First-principles data

When Ti2TaV2B6 (Cmmm) is calculated with DFT-r2SCAN, the mean interband ε2 from 800 to 2500 nm is 38.
We ran DFT-HSE06 on NiBiSb (Pmn21) and found that its calculated band gap is 0.00 eV.